Simulation summary

Ti3Ga2Al3 (No. 47) by anisotropic Eliashberg theory in r2SCAN => anisotropic Migdal–Eliashberg critical temperature Tc (r²SCAN, SOC-corrected where applicable) 0.0 K